Computed values

Ti6AuGa5 [Immm]
functional: r2SCAN
energy above the hull (EAH): 0.0 meV/atom
cohesion energy: 4.33 eV/atom
DOS at the Fermi level: 0.45 per eV per atom
unrenormalised electronic heat capacity coefficient: 12.8 mJ/(mol K²)
calculated density: 7.33 g cm⁻³
formation energy E_f calculated with spin–orbit coupling (SOC): -0.531 eV/atom

rhombohedral TiNb3V7Mo [R3m, rhombohedral]
functional: a learned potential, harmonic, at constant volume, without any electrons' part, on a structure that the potential relaxed and DFT didn't
MLIP harmonic C_V(298 K): 276 J/(mol K)

rhombohedral YRhPd2Ga4 [R-3m, rhombohedral]
functional: r2SCAN
energy above the hull (EAH): 91 meV/atom
cohesion energy: 4.34 eV/atom
DOS at the Fermi level: 0.36 per eV per atom
unrenormalised electronic heat capacity coefficient: 6.80 mJ/(mol K²)
calculated density: 8.43 g cm⁻³

hexagonal MoMnSi [P-62m, hexagonal]
functional: r2SCAN
energy above the hull (EAH): 0.0 meV/atom
cohesion energy: 4.89 eV/atom
DOS at the Fermi level: 0.33 per eV per atom
unrenormalised electronic heat capacity coefficient: 2.31 mJ/(mol K²)
calculated density: 7.33 g cm⁻³

melt-quenched amorphous silicon magnesium oxide (Si0.51Mg0.49O1.51)
functional: r2SCAN+rVV10
remark: a learned potential made the glass
lattice vibrational entropy at 300 K: 1.78 k_B per atom
vibrational zero-point energy: 91.8 meV/atom

tetragonal Y2PdZn7 [P-4m2, tetragonal]
functional: r2SCAN
energy above the hull (EAH): 46 meV/atom
cohesion energy: 2.69 eV/atom
DOS at the Fermi level: 0.51 per eV per atom
unrenormalised electronic heat capacity coefficient: 12.0 mJ/(mol K²)
calculated density: 6.96 g cm⁻³

orthorhombic Zr3NiO [Cmcm, orthorhombic], biaxially strained by +0.75% in the (010) plane
functional: PBEsol+DMFT
electronic specific-heat coefficient γ: 8.935 mJ/(mol K²)

tetragonal ScNb2Pt9 [P4/mmm, tetragonal]
functional: r2SCAN
energy above the hull (EAH): 56 meV/atom
cohesion energy: 6.47 eV/atom
DOS at the Fermi level: 0.63 per eV per atom
unrenormalised electronic heat capacity coefficient: 17.9 mJ/(mol K²)
calculated density: 17.49 g cm⁻³
formation energy E_f calculated with spin–orbit coupling (SOC): -0.776 eV/atom

cubic MgZrCuAg [F-43m, cubic]
functional: r2SCAN
lowest zone-center optical phonon frequency (negative if imaginary): 100.6 cm⁻¹
mean linear expansion coefficient α at 300 K: 12.54 ppm/°C
overall Grueneisen parameter (T = 300 K): 1.719
C_p at 300 K: 97.84 J/(mol K)
entropy at 298.15 K: 147.20 J/(mol K)

Hf4AuZn [P4/mmm]
functional: r2SCAN
energy above the hull (EAH): 0.0 meV/atom
cohesion energy: 5.39 eV/atom
DOS at the Fermi level: 0.55 per eV per atom
unrenormalised electronic heat capacity coefficient: 7.68 mJ/(mol K²)
calculated density: 13.59 g cm⁻³
formation energy E_f calculated with spin–orbit coupling (SOC): -0.345 eV/atom

amorphous Si60Al40 oxynitride with 11% N
functional: r2SCAN+rVV10
remark: a learned potential made the glass
lattice vibrational entropy at 300 K: 1.62 k_B per atom
vibrational zero-point energy: 100 meV/atom

Sr2V3O9 [Cc]
functional: harmonic phonons (r2SCAN+U, with PBEsol+U's Born charges)
ratio of upper to lower edge of the lowest phonon band gap (r2SCAN+U, 1 if no gap): 1.44
E_ZPE (r²SCAN+U): 69.7 meV/atom
lattice vibrational entropy at 298 K from r²SCAN+U harmonic phonons: 298 J/(mol K)
phonon heat capacity at 298 K in the harmonic approximation (r2SCAN+U): 262 J/(mol K)

Cu6SnGe [Pmm2]
functional: r2SCAN
energy above the hull (EAH): 35 meV/atom
cohesion energy: 3.78 eV/atom
DOS at the Fermi level: 0.25 per eV per atom
unrenormalised electronic heat capacity coefficient: 4.72 mJ/(mol K²)
calculated density: 8.99 g cm⁻³
formation energy E_f calculated with spin–orbit coupling (SOC): 0.036 eV/atom

tetragonal La4PdCu [P4/mcc, tetragonal]
functional: r2SCAN
energy above the hull (EAH): 59 meV/atom
cohesion energy: 4.25 eV/atom
DOS at the Fermi level: 0.88 per eV per atom
unrenormalised electronic heat capacity coefficient: 12.42 mJ/(mol K²)
calculated density: 6.90 g cm⁻³

orthorhombic NbWB [Cmcm, orthorhombic]
functional: PBEsol+DMFT
electronic specific-heat coefficient γ: 2.484 mJ/(mol K²)

orthorhombic BaSr2Pt [Cmcm, orthorhombic]
functional: r2SCAN+rVV10
energy above the hull (EAH): 35 meV/atom
cohesion energy: 3.56 eV/atom
DOS at the Fermi level: 0.52 per eV per atom
unrenormalised electronic heat capacity coefficient: 4.92 mJ/(mol K²)
calculated density: 5.34 g cm⁻³
formation energy E_f calculated with spin–orbit coupling (SOC): -0.472 eV/atom

tetragonal Mn3Al5 [P4/mmm, tetragonal]
functional: PBEsol+DMFT
electronic specific-heat coefficient γ: 81.92 mJ/(mol K²)

rhombohedral Ca4Ag3Si [R-3m, rhombohedral]
functional: r2SCAN
energy above the hull (EAH): 39 meV/atom
cohesion energy: 3.05 eV/atom
DOS at the Fermi level: 0.44 per eV per atom
unrenormalised electronic heat capacity coefficient: 8.32 mJ/(mol K²)
calculated density: 4.35 g cm⁻³

monoclinic Co2Pd3Pt [C2/m, monoclinic]
functional: r2SCAN
energy above the hull (EAH): 42 meV/atom
cohesion energy: 4.60 eV/atom
DOS at the Fermi level: 0.78 per eV per atom
unrenormalised electronic heat capacity coefficient: 10.98 mJ/(mol K²)
calculated density: 12.62 g cm⁻³
formation energy E_f calculated with spin–orbit coupling (SOC): -0.024 eV/atom

tetragonal MnPaSi2O8 [I-4m2, tetragonal]
functional: r2SCAN+U
energy above the hull (EAH): 158 meV/atom
DOS at the Fermi level: 0.12 per eV per atom
unrenormalised electronic heat capacity coefficient: 3.4 mJ/(mol K²)
calculated density: 5.71 g cm⁻³
formation energy E_f calculated with spin–orbit coupling (SOC): -2.989 eV/atom

tetragonal AgCo4 [I4/m, tetragonal], biaxially strained by -1.5% in the (001) plane
functional: PBEsol+DMFT
electronic specific-heat coefficient γ: 105.40 mJ/(mol K²)

hexagonal La2Au6Ge3 [P-62m, hexagonal]
functional: r2SCAN
energy above the hull (EAH): 18 meV/atom
cohesion energy: 4.22 eV/atom
DOS at the Fermi level: 0.43 per eV per atom
unrenormalised electronic heat capacity coefficient: 11.0 mJ/(mol K²)
calculated density: 11.8 g cm⁻³
formation energy E_f calculated with spin–orbit coupling (SOC): -0.592 eV/atom

orthorhombic Ta3Rh2Pt3 [Immm, orthorhombic]
functional: r2SCAN
energy above the hull (EAH): 53 meV/atom
cohesion energy: 7.14 eV/atom
DOS at the Fermi level: 0.60 per eV per atom
unrenormalised electronic heat capacity coefficient: 11.36 mJ/(mol K²)
calculated density: 17.75 g cm⁻³
formation energy E_f calculated with spin–orbit coupling (SOC): -0.661 eV/atom

orthorhombic Ru3IrGa4 [Pmmm, orthorhombic]
functional: r2SCAN
energy above the hull (EAH): 12 meV/atom
cohesion energy: 5.05 eV/atom
DOS at the Fermi level: 0.69 per eV per atom
unrenormalised electronic heat capacity coefficient: 12.96 mJ/(mol K²)
calculated density: 11.87 g cm⁻³
formation energy E_f calculated with spin–orbit coupling (SOC): -0.376 eV/atom